DFT results

formula; space group; case; functional; result
ordered LuTe0.5S0.5; R3m; -; PET-MAD-S 1.6 (machine-learned potential); "VRH shear modulus G 50.92 GPa; isotropic Young's modulus in the Voigt–Reuss–Hill (VRH) scheme 126.9 GPa; C11 135.1 GPa; C12 41.91 GPa; C13 62.70 GPa; C33 149.6 GPa"
Cr3InS8Zn2; R-3m; -; r2SCAN meta-GGA; "Neel temperature 86 K; molecular-field ordering temperature 138 K; Weiss temperature θW 71 K; bandwidth of spin-wave excitations 39 meV; maximum spin-wave velocity 5.2 km/s; smallest spin wave velocity 3.1 km/s"
AgF5Fr; Immm; -; r2SCAN meta-GGA; "electron effective mass along a 0.049 mₑ; me* along c 11 mₑ; electron effective mass along the b axis 36 mₑ"
ordered Ba0.5Ca1.5Zn; P4mm; -; LDA (VWN); DOS near EF (about ±0.2 eV) 0.858 states/eV per atom
C49-TiSi2 on Si(110), with segregated Au; -; -; r2SCAN meta-GGA; interface energy per unit area 1.13 J m⁻²
C12H14N2O2S2; P-1; -; HSE06 hybrid DFT; "calculated Eg^dir 3.71 eV; calculated Eg (with SOC) 3.70 eV"
YZnAsO; P4/nmm; N on O's site; r2SCAN with HSE06 band edges; "acceptor level (-/0) above Ev 0.01 eV; acceptor level (-/0) below Ec 1.79 eV"
CuPd14Sc; P4/mmm; -; r2SCAN meta-GGA; "ε″ (interband, 0.5 eV) 110; ε″ (interband, 0.75 eV) 69; ε″ (interband, 1 eV) 49; ε″ (interband, 1.25 eV) 39; ε″ (interband, 1.5 eV) 29; ε″ (interband, 2 eV) 18"
Cu2SSe2Sn; Cc; -; HSE06 hybrid DFT; magnetization M 0.00 μB/atom
SrZn2WN4; I-42m; at 600 K; r2SCAN meta-GGA; "lattice heat conductivity 3.5 W/(m K); lattice contribution to thermal conductivity in the isotopically pure limit 3.5 W/(m K); lattice thermal conductivity κL for 100 nm grains 2.8 W/(m K); lattice contribution to the thermal diffusivity 1.2 mm²/s; heat capacity at constant volume (Cv) 2.83 MJ/(m³ K); heat-capacity-weighted anharmonic phonon linewidth as a percentage of frequency 6.0"
Ca10Pt7Si3(0001) surface; P63/mcm; top layer half a plane of Ca, then 3 Pt; r2SCAN meta-GGA; change in distance of the outermost Ca atoms from the slab midplane on relaxation 0.14 Å
La2AuZnSi2; P-6m2; neutral La vacancy, 24-atom cell, from the pure elements; MACE-MPA-0 (machine-learned potential); E_form 3.57 eV